DFT results

According to r²SCAN, beta′-MoO3(001) surface has a r2SCAN molecular adsorption energy of CH4 of -0.13 eV.